crystal & space group & functional & result \\
\hline
FeYbNaO₃ & C2/m & r²SCAN+U & number of electrons in occupied 2p states per O atom 5.1; oxygen 2p band centre (filled states only, Fermi level at zero) -3.58 eV \\
Rb₃IF₈ & P6₃mc & DFT (r2SCAN) & number of electrons in occupied 4p states per Rb atom 6.0; normalized first moment of the occupied Rb 4p projected density of states about the VBM -8.06 eV; number of electrons in occupied 5p states per I atom 1.8; normalized first moment of the occupied I 5p projected density of states about the VBM -6.87 eV; number of electrons in occupied 2p states per F atom 5.6; normalized first moment of the occupied F 2p projected density of states about the VBM -3.07 eV \\